Calculated properties

| crystal | method | shortest nearest-neighbour distance across the interface [Å] | interface dipole [eV] |
|---|---|---|---|
| orthorhombic La₃TaO₇(100) with a fcc Cu(100) overlayer | r2SCAN+rVV10 | 1.90 | 2.69 |
| cubic ZnSe(111)A with a fcc Rh(111) overlayer | r2SCAN+rVV10 | 2.32 | -0.207 |
| rhombohedral LaSb₅O₁₂(101̄4) with a rhombohedral Ni₃Se₂(011̄2) overlayer | r2SCAN+rVV10 | 1.79 | 0.393 |
| rhombohedral Ba₃Nb₂O₈(011̄2) with a cubic BaMoO₃(100) overlayer | r2SCAN+rVV10 | 2.01 | 0.72 |
| fluorite CaF₂(111) with a bcc V(110) overlayer | r2SCAN+rVV10 | 2.10 | 1.79 |
| Pnma SrNbO3(100) on P2/c YTaO4(001) | r2SCAN+rVV10 | 2.06 | 0.35 |
| trigonal CaZn₂As₂(0001) with an oP₁₀-CrB₄(001) overlayer | r2SCAN+rVV10 | 2.13 | 0.63 |
| orthorhombic MoO₃(100) with a tetragonal NbAs(001) overlayer | r2SCAN+rVV10 | 1.86 | -2.28 |
| Fd-3m Pd13Te3(100) on Cmce KO(010) | r2SCAN+rVV10 | 2.13 | 2.78 |
| P-6m2 WC(11-20) on P4bm Ba2TiSi2O8(100) | r2SCAN+rVV10 | 2.12 | 1.56 |
| tetragonal Cu₂ZnSnSe₄(100) with a tetragonal Y₂BiO₂(001) overlayer | r2SCAN+rVV10 | 2.87 | -1.31 |
| P4/mmm TiAl(110) on I4mm Pb2ZrTiO6(110) [perovskite (100)] | r2SCAN+rVV10 | 1.89 | 1.54 |